compound, symmetry, measured, functional, heat capacity at 50 K and constant volume [J/(mol K)], heat capacity at 100 K and constant volume [J/(mol K)], heat capacity at 200 K and constant volume [J/(mol K)], heat capacity at 298 K and constant volume [J/(mol K)], heat capacity at 600 K and constant volume [J/(mol K)], heat capacity at 1000 K and constant volume [J/(mol K)]
Na2Mn3Cl8, R-3m, -, r2SCAN+U, 100, 216, 290, 308, 320, 322
Cu3AsSe2S2, Fmm2, -, r2SCAN, 64.0, 125.6, 173.6, 187.2, 196.0, 198.4
CsAlBP2O8(OH), P21/c, -, r2SCAN, 36, 82, 164, 219, 308, 342
C8H12S2, Cmce, -, r2SCAN+rVV10, 44, 84, 139, 191, 323, 414
Ca2Pd2Ag, Immm, -, r2SCAN, 53.0, 94.5, 115.5, 120.5, 123.5, 124.5
CuNbO3F, P-1, -, r2SCAN, 18.0, 49.8, 94.2, 115.8, 138.6, 145.2
BaUO4 (barium uranate), Pbcm, heat capacity = 137 J/(mol K) (300 K), r2SCAN, 31.2, 66.6, 106.8, 124.8, 141.6, 147.0
CuSbF7, Imma, -, r2SCAN, 49.5, 98.1, 155.7, 183.6, 211.5, 219.6
Sr2CuO2Br2, I4/mmm, -, r2SCAN+rVV10, 48.3, 101.5, 143.5, 158.2, 170.1, 172.9
CrSnVO6, P42nm, -, r2SCAN+U, 14.4, 53.1, 124.2, 164.7, 206.1, 217.8
CdAs2 (cadmium diarsenide), I4122, -, r2SCAN+rVV10, 29.1, 51.9, 67.2, 71.1, 73.8, 74.4
KNaThF6, P-3, -, r2SCAN, 44.1, 111.6, 178.2, 200.7, 217.8, 222.3